α-MnMoO4-type CrVO4 (C2/m, monoclinic) (at 600 kelvin) was studied in r²SCAN+U, where its a-axis lattice thermal conductivity of a single 100 nm grain equals 3.5 W m-1 K-1, its phonon thermal conductivity in the b direction inside one 100 nm grain equals 3.2 W m-1 K-1 and its phonon thermal conductivity in the c direction inside one 100 nm grain equals 3.7 W m-1 K-1.
Within r²SCAN+rVV10, monoclinic TlHgBr5 (C2/c, monoclinic) is found to have a theoretical bandgap energy of 0.72 eV.
AgInO(SeO4) (C2/c) was studied in r²SCAN shifted to the HSE06 gap, where its theoretical absorption onset relative to the band gap equals 0.61 eV, its direct optical absorption onset E_onset at 10 μm⁻¹ equals 4.72 eV, its α at 589 nm (direct transitions only) equals 0.00 per μm and its limiting efficiency of a 0.5-micrometre-thick solar cell based on the direct absorption spectrum equals 6.4 %.
Within r²SCAN+rVV10 with HSE06 band edges, cubic MgAl2O4(110) contacted by fcc Pt(110) (remark: this method failed a lab check: a barrier's change between two metals on one substrate) is found to have an electron injection barrier of 4.21 eV and a hole injection barrier of 3.06 eV.
rhombohedral Zr3VC2N2 (R-3m, rhombohedral) was studied in MS-B86bl (remark: not the ground state; doubtful), where its mean density of states in a window of roughly ±0.2 eV centred on E_F equals 0.358 states/eV per atom.
Within r²SCAN, cubic perovskite BaRuO3 (Pm-3m, cubic) is found to have a 400–700 nm absorption cross section per volume of a sphere in water in the small-particle limit of 9.1 μm²/μm³ and a 700–1350 nm absorption cross section per volume of a sphere in water in the small-particle limit of 28 μm²/μm³.
Within r²SCAN+rVV10 with HSE06 band edges, the TiO2(101) [P42/mnm]/tetragonal BaMoO4(101) heterojunction is found to have a valence-band edge of TiO2 above that of BaMoO4 of 1.37 eV and a conduction-band edge of TiO2 above that of BaMoO4 of -0.78 eV.
monoclinic Ca4SeS3 (P2/c, monoclinic) (at 600 kelvin) was studied in r²SCAN, where its lattice thermal conductivity κ_L in the a direction equals 4.5 W m-1 K-1, its κ_L,b equals 4.3 W m-1 K-1 and its lattice thermal conductivity along the c axis equals 4.6 W m-1 K-1.
monoclinic SrCuCrTe3 (P21/m, monoclinic) was studied in r²SCAN+rVV10, where its splitting between the top valence band and the next same-spin band equals 0.01 eV.
tetragonal Pa3Al (I4/mmm, tetragonal) was studied in r²SCAN, where its calculated density equals 13.14 g/cc, its decomposition energy ΔE_d (compound minus competing phases) equals 32 meV/atom, its crystal binding energy relative to isolated atoms equals 5.81 eV per atom and its electronic density of states at the Fermi level N(E_F) equals 1.59 per eV per atom.
Cs2PBr5 (I4mm) was studied in r²SCAN, static, by perturbation theory, where its powder d_eff in the static limit equals 1.52 pm/V and its largest static nonlinear optical coefficient d for parallel polarisations equals 2.79 pm/V.
rhombohedral CrV3(PO4)6 (R3, rhombohedral) was studied in r²SCAN+U, where its dE_g/dP equals -4.7 meV/GPa, its theoretical dE_g/d ln V equals 0.30 eV, its theoretical logarithmic volume derivative of the minimum direct bandgap equals 0.48 eV, its volume dependence of the magnetic moment, ∂ln m/∂ln V equals 0.14 and its bulk modulus B equals 63.4 GPa.
Within OFR2, ScBi3O6 (P21/c) is found to have a theoretical direct gap E_g,dir of 2.494 eV.
monoclinic Cs2Cu2NiF6 (C2/m, monoclinic) was studied in r²SCAN+U shifted to the HSE06 gap, where its refractive index n (λ → ∞) equals 1.66, its high-frequency dielectric constant equals 2.75, its index of refraction n for 589 nm light equals 1.69, its Δn(λ → ∞) equals 0.117, its refractive-index anisotropy at 589 nm equals 0.145 and its Abbe coefficient equals 23.
Within r²SCAN+D3(BJ)-ATM, MgGa2Se2STe (P1) is found to have a conduction-band effective mass of 0.23 m_0.
Within r²SCAN, trigonal YBiO2S (P3m1, trigonal) is found to have a peak center of the strongest Raman line of 94 1/cm, an area % of the strongest Raman peak of 35, a differential Raman cross section per unit volume of the strongest line of 720 ×10⁻⁹ per cm per sr, a Raman scattering efficiency integrated over the whole spectrum of 2100 ×10⁻⁹ per cm per sr and an average electronic dielectric constant of 6.56.
Within HSE, Cl substituting for S in hexagonal Na6MgS4 (P63mc, hexagonal) (6c site (0.19, 0.81, 0.6)) is found to have a transition level ε(+/0) measured from the VBM of 3.49 eV and a transition level ε(+/0) measured down from the CBM of 0.07 eV.
Within HSE06+D3, a 2D sheet of trigonal Hf2SnSe6 (P-31m, trigonal) (1L) is found to have a cleavage energy E_cl of 0.22 J/m2.
The (10-14) surface of ZnNiO2 (R-3m) (ending in ZnNiO2 over ZnNiO2, from the bulk band edges) was studied in r²SCAN+U, where its conduction band minimum below the vacuum level equals 2.81 eV.
rhombohedral Li2CdZnSb2 (R3m, rhombohedral) was studied in rVV10 (remark: doubtful: the gap is so narrow that the bands may be crossed or inverted), where its theoretical bandgap energy equals 0.11 eV.
hexagonal NdNiP (P63/mmc, hexagonal) was studied in r²SCAN, where its lightness (L*) equals 66, its a* equals 2, its CIELAB b* (+ yellow, − blue) equals 7 and its CIE 1976 a,b chroma equals 7.
Within r²SCAN, MgLi2SiSe4 (Pmn21) is found to have a calculated density of 3.358 g/cc, an average nearest-neighbor distance ⟨d_NN⟩ of 2.370 angstrom, an a-axis lattice constant of 7.968 angstrom, a cell parameter along the b axis of 7.172 angstrom, a c-axis length of 6.614 angstrom and a mean distance d_avg of the 4 nearest atoms from the Li site of 2.543 angstrom.
hexagonal YAgGe (P-62m, hexagonal) was studied in r²SCAN, where its EFG tensor eigenvalue V_zz for Y equals 3.15 ×10²¹ V/m², its EFG asymmetry (Y) equals 0.49, its EFG tensor eigenvalue V_zz for Ag equals -1.44 ×10²¹ V/m² and its EFG asymmetry (Ag) equals 0.18.
hexagonal LaCuTe (P-6m2, hexagonal) was studied in HSE12, where its theoretical bandgap energy equals 0.00 eV.
An O vacancy in tetragonal Ba2MgSi2O7 (P-421m, tetragonal) (atomic position 4e: 0.36, 0.86, 0.75) was studied in r²SCAN with HSE06 band edges (remark: further charges may be stable), where its number of singly occupied orbitals in the +2 charge state equals 0.00, its number of singly occupied orbitals in the +1 charge state equals 1 and its number of singly occupied orbitals in the 0 charge state equals 0.00.
Within MACE-MPA-0 (machine-learned potential), orthorhombic Mn4SSe2Te (Pmm2, orthorhombic) (P = 2 GPa) is found to have a mean atomic volume of 25.9 Å³/atom.
Within r²SCAN+rVV10, Hg6TiAs4Cl7 (Pa-3) is found to have an average Bader volume of Hg of 25.7 Å^3, an average Bader volume of Ti of 9.5 Å^3, an average Bader volume of As of 21.4 Å^3 and an average Bader volume of Cl of 27.7 Å^3.
Within r²SCAN+rVV10, triclinic AgAtCl5 (P-1, triclinic) is found to have an EFG tensor eigenvalue V_zz for At of -390 ×10²¹ V/m² and an EFG asymmetry (At) of 0.02.
K4CeAc3O8 (R-3m) was studied in r²SCAN+U, where its conduction-band effective mass equals 0.45 m_0.
VRh (Cmmm) (+1.6% uniaxial strain along [001]) was studied in LDA (remark: without LO-TO splitting), where its highest phonon wavenumber at q = 0 (without LO–TO splitting) equals 320 1/cm.
Within r²SCAN+U, monoclinic Na2NiRhO4 (P2/m, monoclinic) is found to have a Ni atomic magnetic moment μ(Ni) of 1.57 μ_B and a Rh atomic magnetic moment μ(Rh) of -0.40 μ_B.
Within r²SCAN + SOC, electrons in the conduction band of monoclinic SrSb2 (P21/m, monoclinic) (remark: The undoped crystal's own electrons and holes change the coefficient by 10 μV/K or more up to 10¹⁹ per cm³ at 300 K, up to 10²⁰ at 600 K and up to 10²⁰ at 900 K, and the second set's often at heavier doping and lower temperature too. Those values hang on the gap, and on giving electrons and holes the same relaxation time. r2SCAN usually makes a gap too narrow. HSE06 gives these bands a gap of 0.07 eV) is found to have a S at carrier concentration 1e+18 cm⁻³ and T = 900 K of -52 uV/K, a S at carrier concentration 1e+19 cm⁻³ and T = 900 K of -59 uV/K, a S at carrier concentration 1e+20 cm⁻³ and T = 900 K of -121 uV/K and a S at carrier concentration 1e+21 cm⁻³ and T = 900 K of -138 uV/K.